Computed values

At the r²SCAN level, LiPuN₂ (lithium plutonium nitride) [I4₁/amd] shows a computed band gap with spin-orbit coupling of 0.00 eV.